DFT results

| formula | space group | theory | result |
|---|---|---|---|
| Cu2ClI | Amm2 | rev-vdW-DF2 | cell volume V 165.5 Å³; number of atoms in the cell 8 |
| cubic Hf₃TaN | Pm3̄m, No. 221 | SevenNet-0 (machine-learned potential) | cell volume V 91.37 Å³; number of atoms in the cell 5 |
| tetragonal Ta₃Nb₂Rh | P4/mmm, No. 123 | r²SCAN | cell volume V (6 atoms) 103.7 Å³ |
| MgCdZn4O6 | Cm | MACE-MPA-0 (machine-learned potential) | cell volume V 313.1 Å³; number of atoms in the cell 24 |